Simulation summary

formula & symmetry & functional & remark & result \\
\hline
Mo3ZrS8 & P-6m2 & GFN1-xTB (tight binding) & doubtful: it relaxed to a cell whose proportions differ from the given one's by over 8% & unit cell volume 223.4 Å³; number of atoms in the cell 12 \\
NiSrSi$_2$ & R3m, rhombohedral & DFT-PBEsol & - & unit cell volume (hexagonal axes, 12 atoms) 226.7 Å³; volume per atom 18.89 Å³ \\
Ta$_2$TiSr$_3$O$_9$ & C2/m, monoclinic & r2SCAN+U & - & unit cell volume 387.6 Å³; number of atoms in the cell 30 \\
Heusler LuCu2In & Fm-3m & PET-OMat-S (machine-learned potential) & - & cell volume (16 atoms) 279.2 Å³ \\